Computed values

Crystal	Space group	Method	C_abs/V of a small sphere in water (400–700 nm) [μm²/μm³]	C_abs/V of a small sphere in water (700–1350 nm) [μm²/μm³]
monoclinic Ca2PtGe2	C2/m, monoclinic	r2SCAN	15	8.5
Hf3Ir2CuAl3	P-62m	r2SCAN	13	3.6
ZrCoIrAl	F-43m	r2SCAN	8.3	5.9
tetragonal Ca5AuGa2	I4/mcm, tetragonal	r2SCAN	41	7.1
Ni3Cu	Pmm2	r2SCAN	17	3.7
ScZr2B6	P6/mmm	r2SCAN	12	8.2
Sr2Zn4Ga3Ge	P-4m2	r2SCAN	17	6.6
hexagonal Ti5Te	P-62m, hexagonal	r2SCAN	11	4.1
orthorhombic Mg5Au2Ga	Pbam, orthorhombic	r2SCAN	10	2.0
orthorhombic Ag3Au8In2	Cmmm, orthorhombic	r2SCAN	26	2.4
monoclinic Mg8CuAg2	C2/m, monoclinic	r2SCAN	9.2	2.9
tetragonal ScCoNiSi2	I-4m2, tetragonal	r2SCAN	18	6.9
orthorhombic Y5Pd6	Cmmm, orthorhombic	r2SCAN	19	6.9
orthorhombic Sc3Ni2Si3	Cmcm, orthorhombic	r2SCAN	15	5.9